Task: estimate the r2SCAN+rVV10 result for an orthorhombic NiB(010)/monoclinic HfO2(11-1) stack, lattice match 2.
Answer: minimum atom–atom distance between film and substrate 1.90 Å and interfacial dipole energy 0.659 eV

Task: estimate the r2SCAN meta-GGA result for double perovskite Sr2DyRuO6.
Answer: electron effective mass 0.99 m₀

Task: estimate the r2SCAN meta-GGA result for ScTi2Mn (C2/m, monoclinic).
Answer: magnetic moment 0.00 μ_B/atom

Q: What does r2SCAN+U+rVV10 give for Ni(NO3)2·4H2O (P-1, triclinic)?
A: The shortest H–O distance is 0.97 Å, the shortest N–O distance is 1.23 Å and the shortest Ni–O distance is 2.04 Å.

Task: estimate the r2SCAN+rVV10 result for a-Si0.83N0.1H0.07 (mass density 2.191 g cm⁻³) (remark: a learned potential made the glass; this method failed its lab check; its conductivities tend to be low).
Answer: thermal conductivity at 100 K from Allen-Feldman theory 0.412 W m-1 K-1, thermal conductivity at 150 K from Allen-Feldman theory 0.538 W m-1 K-1, thermal conductivity at 200 K from Allen-Feldman theory 0.609 W m-1 K-1, thermal conductivity at 250 K from Allen-Feldman theory 0.650 W m-1 K-1, thermal conductivity at 400 K from Allen-Feldman theory 0.704 W m-1 K-1 and thermal conductivity at 500 K from Allen-Feldman theory 0.718 W m-1 K-1

Task: estimate the r2SCAN+rVV10 result for ScAgPo2 (P-3m1, trigonal).
Answer: constant-volume specific heat capacity at 298 K 0.171 kJ/(kg K)

Q: What does r2SCAN with spin–orbit coupling give for MnIrPtGa (I-4m2, tetragonal)?
A: The magnetocrystalline anisotropy K is 11.9 MJ/m³ and the MAE is 4.2 meV per magnetic atom.

Task: estimate the r2SCAN meta-GGA result for ilmenite CdSnO3 (R-3, rhombohedral).
Answer: V/N 13.0 Å³/atom

Task: estimate the r2SCAN meta-GGA result for Na3TeF (Pm-3m, cubic) (remark: without LO-TO splitting).
Answer: highest optical phonon frequency at Γ 244 cm⁻¹

Q: What does HSE06 hybrid DFT give for Ag2InAlO4 (P-3m1, trigonal)?
A: The computed minimum direct energy gap is 3.00 eV.

Q: What does r2SCAN+U+rVV10 give for Ni(OH)2 (P-3m1)?
A: The Bader partial charge averaged over Ni sites is 1.36 e, the Bader partial charge averaged over O sites is -1.25 e and the Bader partial charge averaged over H sites is 0.57 e.

Task: estimate the r2SCAN meta-GGA result for neutral antisite Ta on the Rh sublattice in Ta5NbRh2 (P-4m2, tetragonal) (32-atom host supercell).
Answer: density of states within about 0.4 eV of the Fermi energy 0.639 states/eV per atom

Q: What does r2SCAN+rVV10 give for AgBi2SnSe4 (P2/m, monoclinic)?
A: The V/N is 25.9 Å³/atom.

Task: estimate the r2SCAN meta-GGA result for Pd8Al (I4/mmm, tetragonal).
Answer: stiffness matrix element C11 271 GPa, stiffness matrix element C12 113 GPa, stiffness matrix element C13 170 GPa, stiffness matrix element C33 217 GPa, stiffness matrix element C44 79.0 GPa and stiffness matrix element C66 22.9 GPa

Task: estimate the r2SCAN meta-GGA result for melilite-type Ho2Be2SiO7.
Answer: K_0 178 GPa

Q: What does r2SCAN+rVV10 with HSE06 band edges give for Se on Br's site in KInBr3 (P-3) (site 6g at 0.09 0.39 0.12, in the growth that favours it most)?
A: The formation energy (charge +3, Fermi level at VBM) is -0.82 eV, the formation energy (charge +2, Fermi level at VBM) is -0.55 eV, the formation energy (charge +1, Fermi level at VBM) is -0.01 eV, the formation energy (charge 0, Fermi level at VBM) is 1.15 eV and the formation energy (charge -1, Fermi level at VBM) is 2.95 eV.

Task: estimate the r2SCAN+rVV10 result for Rb2IrBrCl5 (I4mm, tetragonal).
Answer: V/N 26.7 Å³/atom

Q: What does r2SCAN meta-GGA give for Ba2Cu2STeSe (Cm, monoclinic) (remark: doubtful)?
A: The static dielectric constant κ is 16.7.

Q: What does r2SCAN meta-GGA give for Al3AsSb2 (P3m1, trigonal)?
A: The frequency of the lowest Γ-point optical mode (negative values denote imaginary frequencies) is 50.62 cm⁻¹, the mean κ_lat (T = 300 K) is 38.97 W m-1 K-1, the lattice thermal conductivity κ_L along c at 300 K is 34.41 W m-1 K-1 and the isotopically pure lattice thermal conductivity κ_pure at 300 K, averaged over x, y and z is 39.98 W m-1 K-1.

Q: What does r2SCAN meta-GGA give for Lu2RhCuGe4 (Amm2) (-2% uniaxial strain along [010])?
A: The distance from lutetium to the furthest atom in its first coordination sphere is 3.460 Å and the ⟨ε_⊥⟩ is 0.613 %.

Q: What does DFT (PBEsol) give for AlPt (P4/mmm, tetragonal)?
A: The theoretical density is 12.87 g/cm³, the mean distance to the closest neighbouring atom is 2.650 Å, the lattice parameter along the a axis is 3.040 Å, the unit-cell edge length c is 3.102 Å and the average of the 12 shortest interatomic distances from the Al site is 2.780 Å.
As measured, AlPt (P213) has a density of 12.8 g/cm³ (X-ray).

Task: estimate the r2SCAN+rVV10 and r2SCAN result for zinc-blende ZnTe.
Answer: max. thickness-shear k² 0.1 %, maximum e_31,f 0.06 C/m2 and largest piezoelectric energy harvesting (PEH) figure of merit 0 GPa

Q: What does r2SCAN+rVV10 give for TlH3Cl6 (R3m, rhombohedral)?
A: The E_above_hull is 81 meV per atom, the cohesive energy per atom is 2.40 eV atom⁻¹, the theoretical density is 2.67 g/cm³ and the formation energy with SOC is -0.665 eV atom⁻¹.

Q: What does r2SCAN meta-GGA give for FeRh4IrPt2 (P2/m, monoclinic)?
A: The partial DOS of Fe 3d states at E_F per eV and Fe atom is 0.45, the partial DOS of Rh 4d states at E_F per eV and Rh atom is 1.06, the partial DOS of Ir 5d states at E_F per eV and Ir atom is 0.73 and the partial DOS of Pt 5d states at E_F per eV and Pt atom is 0.94.